DFT results

With HSE06 with spin-orbit coupling where it matters, we obtain for cubic Hf3N4 (carriers: electrons) an electron band mass of 0.41 m0.